GaFeZr4 [P4/mcc, no. 124] was studied in r²SCAN, where its formation enthalpy equals -0.26 eV per atom.
Within PBEsol+D3(BJ)-ATM, NaAlAsH [P63mc] (at 3 GPa) is found to have a lowest ω_opt(Γ) (< 0 if imaginary) of 76.90 cm⁻¹, a mean electronic dielectric constant ε_∞ of 6.944, a static refractive index n(0) averaged over directions of 2.635 and a n_e − n_o of -0.441.
Within r²SCAN, InZnScLu [I4/mmm, no. 139] (ε_biax = +1.5% in the (110) plane) is found to have a cell volume per atom of 21.7 A^3/atom.
ruthenium tetroxide [C2/c, no. 15] (ε_biax = +2% in the (001) plane) was studied in rev-vdW-DF2, where its energy difference ΔE with respect to the unstrained lattice equals 0.210 meV/atom and its average in-plane normal stress (+ tensile, − compressive) equals 0.440 GPa.
Within PET-OMat-S (machine-learned potential), BiRhS2 [R-3m, no. 166] is found to have a bulk modulus B of 80 GPa.
Within TASK, Li3PS3O [Cm, no. 8] is found to have a hole effective mass m_h* harmonically averaged over directions of 1.371 m₀.
C6H5FN2 [P-1, no. 2] (pressure: 3 GPa) was studied in PET-MAD-S 1.6+D3(BJ) (machine-learned potential), where its cell volume per atom equals 8.6 A^3/atom.
Heusler MnRu2Si was studied in r²SCAN with spin–orbit coupling, where its magnetic anisotropy constant K equals 2.92 MJ/m³ and its E_MCA equals 0.93 meV per magnetic atom.